Calculated properties

Task: estimate the Boltzmann equation in r2SCAN+U, with Ba's mass set to 300 result for BaLu2MnO5 (Pnma, No. 62) (temperature: 300, mass of: Ba, mass: 300.0).
Answer: mean width of the phonons, as a share of their frequency, at 300 K by the Boltzmann equation in r2SCAN+U, with one element's mass changed 2.93 %, share of the lattice thermal conductivity that is tunnelling between modes at 300 K by the Boltzmann equation in r2SCAN+U, with one element's mass changed 16.84 %, share of the heat-carrying phonons' scattering that is by four-phonon collisions at 300 K by the Boltzmann equation in r2SCAN+U, with one element's mass changed 6.6 % and free path beyond which half of the heat is carried at 300 K by the Boltzmann equation in r2SCAN+U, with one element's mass changed 35.3 nm